Computed values

## Ba3 O3 Sr1 (No. 160)
DFT (r2SCAN) results
density: 5.26 g/cm³
energy above competing phases: 100 meV/atom
cohesive energy: 4.68 eV/atom
states at Fermi level: 0.40 per eV per atom

## Ti2Sn3S7Se3 (P3m1)
r²SCAN+D3(BJ) results
elastic constant C13: 10.87 GPa
elastic constant C33: 32.89 GPa
elastic constant C44: 9.75 GPa
Poisson's ratio (Hill average): 0.235

## Al1 C1 O1 Sc1 (No. 186), Mg_Al center
hybrid DFT (HSE06) results
remark: further charges may be stable
transition level above valence band (0/-1): 0.18 eV
transition level below conduction band (0/-1): 1.99 eV

## Pt1 Ru1 U4 (No. 1), 99Ru Mössbauer parameters
DFT (r2SCAN) results
isomer shift against Ru metal (Ru): 0.05 mm/s
quadrupole coupling (Ru): 0.55 mm/s
field gradient Vzz (Ru): 7.09 ×10²¹ V/m²
field gradient's asymmetry (Ru): 0.80